DFT results

Compound; Symmetry; System; Method; κ_L ∥ a (within one 100 nm grain) [W/(m K)]; Lattice thermal conductivity κ_L of an individual 100 nm crystallite along the b axis [W/(m K)]; c-axis lattice thermal conductivity of a single 100 nm grain [W/(m K)]
YMgScSe4; Imma; 600 K; r²SCAN+rVV10; 1.8; 1.9; 1.7
FrCmCl4; P-1; 300 K; r²SCAN+rVV10; 0.43; 0.56; 0.46
Ba3YScS6; R-3c; 300 K; r²SCAN+rVV10; 1.3; 1.3; 2.3
MgFeRhO4; P4122; 300 K; r²SCAN+U; 12; 12; 13